| formula | symmetry | functional | magnetic moment per formula unit [μB] |
|---|---|---|---|
| La14ZnIn | P4/mmm | r2SCAN | 0.00 |